nickelskutterudite (NiAs3) (space group Im-3) | DFT-r2SCAN | K0: 104 GPa
Sr8Mn2PtN8 (space group C2/m) | DFT-r2SCAN | K0: 68 GPa
Mn3Pd4Ag (space group Pmmm) | DFT-r2SCAN | K0: 141 GPa
VCrN (space group P-31m), 2/2 superlattice | PET-OMat-S (machine-learned potential) | K0: 257 GPa
NaZnCoH6 (space group P312) | SevenNet-0+D3(BJ) (machine-learned potential) | K0: 43 GPa
V4AlSe8 (space group F-43m) | PET-OMat-S (machine-learned potential) | K0: 53 GPa
Rb2FeI4 (space group P21) | r²SCAN+U+rVV10 | K0: 11 GPa
ScHfNi4Al2 (space group P-6m2) | SevenNet-l3i5 (machine-learned potential) | K0: 150 GPa